First-principles data

Q: What does DFT (r2SCAN) give for B11 TiAu (P4/nmm)?
A: The Drude plasma frequency in the a direction is 4.5 eV and the ω_p (E ∥ c) is 3.0 eV.

Task: estimate the r2SCAN with HSE06 band edges result for a Be/InAs(110) stack (remark: this method failed a lab check: a barrier's change between two contacts on one III–V crystal; this method failed a lab check: a barrier's change between two nitrides or other such compounds on Si or Ge).
Answer: Schottky barrier to the conduction band -0.74 eV and Schottky barrier to the valence band 0.99 eV

Task: estimate the Boltzmann equation in PET-MAD, on a structure that the potential relaxed and DFT didn't result for SnIrV (F-43m, no. 216) (temperature: 300, grain: 50).
Answer: κ_l,avg (grain size 50 nm, 300 K, MLIP-BTE) 4.90 W/(m K)

Q: What does DFT (r2SCAN) give for GaY2 (I4/mcm, no. 140)?
A: The NN Y–Ga separation is 3.09 angstrom.

Q: What does r2SCAN with spin–orbit coupling give for holes in MgBaTe2O7 (Ama2, no. 40)?
A: The (S²σ/τ)_max at room temperature is 9.8 ×10¹⁰ W/(m K² s), the (S²σ/τ)_max at T = 600 K is 15 ×10¹⁰ W/(m K² s) and the (S²σ/τ)_max at T = 900 K is 19 ×10¹⁰ W/(m K² s).

Q: What does DFT (r2SCAN) give for In3Pd2Sc3 (P-62m, no. 189)?
A: The hyperbolic window width is 0.00 eV and the average interband ε₂ between 800 and 2500 nm is 38.

Task: estimate the r2SCAN with HSE06 band edges result for Mo on Y's site in Y2Mo3O12 (P-421m) (in the growth that favours it most).
Answer: defect formation energy at mid-gap 1.12 eV

Q: What does r2SCAN+D3(BJ) give for GaIn3S4 (R3m, no. 160)?
A: The calculated density is 4.480 g/cm³, the average nearest-neighbour interatomic distance is 2.476 angstrom, the lattice constant a is 3.793 angstrom, the c is 48.41 angstrom and the S-site bond length averaged over the 3 nearest neighbours is 2.476 angstrom.